- NiSbAs in P2/m: DFT (r2SCAN) ρλ along the worst axis 22.4 ×10⁻¹⁶ Ω m²
- Zr6MnGe2 in P-62m: DFT (r2SCAN) ρλ along the worst axis 32.4 ×10⁻¹⁶ Ω m², degree of spin polarization of the current 32 %
- ZrW2MoS8 in Cm, point defect Li_i[0], supercell of 24 atoms: rVV10 (remark: doubtful: the cells may differ in a second way, such as a distortion that only some of them made, so their differences needn't come from the stated change) density of states within about 0.4 eV of the Fermi energy 0.252 states/eV per atom
- Ta3N5(001) with a CuAl(10-1) overlayer: r2SCAN+rVV10 minimum atom–atom distance between film and substrate 1.86 angstrom, interface dipole 1.07 eV